First-principles data

Tl2NiCoCl6 [P2/m] was studied in r²SCAN+U+rVV10, where its cell volume (Z = 2) equals 472.0 Å³. ThRh3Si2 [P6/mmm] was studied in r²SCAN+rVV10, where its cell volume equals 97.56 Å³ and its number of formula units Z equals 1. B3 BeTe was studied in DFT (PBEsol), where its cell volume equals 176.3 Å³, its number of formula units Z equals 4 and its volume per atom equals 22.04 Å³. Within r²SCAN+rVV10, KAc2I7 [Cmmm] is found to have a cell volume of 1070 Å³, a number of formula units Z of 2 and a volume per atom of 53.50 Å³. AgMgSbO4 [I-4] was studied in r2SCAN meta-GGA, where its cell volume (Z = 2) equals 237.7 Å³. HgMgSe2 [P3m1] was studied in PET-OMat-S (machine-learned potential), where its cell volume (4 atoms) equals 115.3 Å³. LiPdGa2 [Fm-3m] was studied in DFT (PBE), where its cell volume equals 237.5 Å³ and its number of atoms in the cell equals 16. perovskite GdCrO3 was studied in r2SCAN meta-GGA, where its cell volume (20 atoms) equals 223.0 Å³. Within DFT (PBEsol), ZnSnO2 [P21/m] is found to have a cell volume (Z = 2) of 118.9 Å³. Within r2SCAN meta-GGA, AcTeS [I4/mmm] is found to have a cell volume (Z = 4) of 355.1 Å³. Within DFT (PBEsol), L12-ordered CoNi3 is found to have a cell volume (4 atoms) of 41.55 Å³. Within r2SCAN meta-GGA, HgCd4Te5 [I-4] is found to have a cell volume of 704.6 Å³, a number of formula units Z of 2 and a volume per atom of 35.23 Å³. Within r²SCAN+D4, IrTeCl [P-3m1] is found to have a cell volume (6 atoms) of 143.1 Å³. Within r2SCAN meta-GGA, SrPt4As6 [C2/c] is found to have a cell volume of 871.3 Å³, a number of atoms in the cell of 44 and a volume per atom of 19.80 Å³. Within r2SCAN meta-GGA, BaYCuTe3 [Cmcm] is found to have a cell volume (Z = 4) of 757.1 Å³. Na2YInO4 [P2/m] was studied in r2SCAN meta-GGA, where its cell volume (8 atoms) equals 104.6 Å³.